Computed values

dirubidium telluride (Rb2Te) [I41/amd] was studied in r²SCAN+rVV10, where its volume of the conventional unit cell equals 862.2 Å³, its number of atoms in the cell equals 12 and its volume per atom equals 71.85 Å³. Within PET-OMAD-S (machine-learned potential), Al5N4P [Imm2] is found to have a volume of the conventional unit cell of 238.9 Å³ and a number of atoms in the cell of 20. InAl2SbAs2 [P3m1] was studied in DFT-LDA, where its volume of the conventional unit cell (Z = 1) equals 155.4 Å³. HfAu9 [C2/m] was studied in DFT (r2SCAN), where its volume of the conventional unit cell equals 355.0 Å³, its number of formula units Z equals 2 and its volume per atom equals 17.75 Å³. Ta3PdZn2 [P4/mmm] was studied in PET-MAD-S 1.6 (machine-learned potential), where its volume of the conventional unit cell equals 95.91 Å³, its number of atoms in the cell equals 6 and its volume per atom equals 15.99 Å³. cubic gadolinium sesquioxide was studied in r²SCAN+rVV10, where its volume of the conventional unit cell equals 1249 Å³ and its number of atoms in the cell equals 80. NaRa2O6Br [Fm-3m] was studied in N12-SX, where its volume of the conventional unit cell equals 588.7 Å³, its number of atoms in the cell equals 40 and its volume per atom equals 14.72 Å³. LaCuAu2 [C2/c] was studied in DFT (r2SCAN), where its volume of the conventional unit cell (16 atoms) equals 333.0 Å³.